formula  symmetry  method  result
NH4B5O6(OH)4·2H2O  Aea2  r2SCAN with spin–orbit coupling  valence-band spin splitting 0.00 meV; spin splitting of the conduction band 0.00 meV
K2NiF4-type Rb2ZnF4  I4/mmm  r2SCAN with spin–orbit coupling  valence-band spin splitting 0.00 meV; α (VB spin splitting) 0.00 eV Å; spin splitting of the conduction band 0.00 meV; coefficient α of the linear-in-k spin splitting in the conduction band 0.00 eV Å
C16H16NO2Ru  P-1, triclinic  r2SCAN with spin–orbit coupling  valence-band spin splitting 0.00 meV; α (VB spin splitting) 0.00 eV Å; spin splitting of the conduction band 0.00 meV; coefficient α of the linear-in-k spin splitting in the conduction band 0.00 eV Å
RbLiMgPo2  I-4m2  r2SCAN with spin–orbit coupling  valence-band spin splitting 38 meV; α (VB spin splitting) 0.27 eV Å; spin splitting of the conduction band 1 meV; coefficient α of the linear-in-k spin splitting in the conduction band 0.16 eV Å
yttrium magnesium indium chloride YMgInCl6  P-31c, trigonal  r2SCAN with spin–orbit coupling  valence-band spin splitting 0.00 meV; α (VB spin splitting) 0.00 eV Å; spin splitting of the conduction band 0.00 meV; coefficient α of the linear-in-k spin splitting in the conduction band 0.00 eV Å
Ba4Ge3S9Cl2  P6_3, hexagonal  r2SCAN with spin–orbit coupling  valence-band spin splitting 19 meV; α (VB spin splitting) 0.08 eV Å; spin splitting of the conduction band 0.00 meV
CaKPS4  P2_1/m, monoclinic  r2SCAN with spin–orbit coupling  valence-band spin splitting 0.00 meV; α (VB spin splitting) 0.00 eV Å; spin splitting of the conduction band 0.00 meV; coefficient α of the linear-in-k spin splitting in the conduction band 0.00 eV Å
Na2GeO6H6  R-3, rhombohedral  r2SCAN with spin–orbit coupling  valence-band spin splitting 0.00 meV; α (VB spin splitting) 0.00 eV Å; spin splitting of the conduction band 0.00 meV; coefficient α of the linear-in-k spin splitting in the conduction band 0.00 eV Å
AuSeBr  Pnma, orthorhombic  r2SCAN with spin–orbit coupling  valence-band spin splitting 0.00 meV; α (VB spin splitting) 0.00 eV Å; spin splitting of the conduction band 0.00 meV; coefficient α of the linear-in-k spin splitting in the conduction band 0.00 eV Å
ordered Cs0.5Rb0.5AsS2  C2, monoclinic  r2SCAN with spin–orbit coupling  valence-band spin splitting 5 meV; spin splitting of the conduction band 5 meV
magnesium telluride MgTe  P4/nmm, tetragonal  r2SCAN with spin–orbit coupling  valence-band spin splitting 0.00 meV; α (VB spin splitting) 0.00 eV Å; spin splitting of the conduction band 0.00 meV; coefficient α of the linear-in-k spin splitting in the conduction band 0.00 eV Å
cubic YHO  F-43m, cubic  r2SCAN with spin–orbit coupling  valence-band spin splitting 0.00 meV; spin splitting of the conduction band 0.00 meV
lanthanum yttrium selenide La3YSe6  R-3, rhombohedral  r2SCAN with spin–orbit coupling  valence-band spin splitting 0.00 meV; α (VB spin splitting) 0.00 eV Å; spin splitting of the conduction band 0.00 meV; coefficient α of the linear-in-k spin splitting in the conduction band 0.00 eV Å
MgSb2O6  P4_2/mnm, tetragonal  r2SCAN with spin–orbit coupling  valence-band spin splitting 0.00 meV; α (VB spin splitting) 0.00 eV Å; spin splitting of the conduction band 0.00 meV; coefficient α of the linear-in-k spin splitting in the conduction band 0.00 eV Å
rubidium magnesium thorium telluride Rb2MgThTe4  P2/m, monoclinic  r2SCAN with spin–orbit coupling  valence-band spin splitting 0.00 meV; α (VB spin splitting) 0.00 eV Å; spin splitting of the conduction band 0.00 meV; coefficient α of the linear-in-k spin splitting in the conduction band 0.00 eV Å
C7H11NO4S  P-1, triclinic  r2SCAN with spin–orbit coupling  valence-band spin splitting 0.00 meV; α (VB spin splitting) 0.00 eV Å; spin splitting of the conduction band 0.00 meV; coefficient α of the linear-in-k spin splitting in the conduction band 0.00 eV Å